Calculated properties

When Ag$_3$In$_2$ (Fddd, No. 70) is calculated with DFT-PBEsol (remark: doubtful: the k-mesh, or the interpolation on it, may be too coarse), the density of electronic states g(E) within roughly 0.2 eV on either side of the Fermi level is 0.295 states/eV per atom.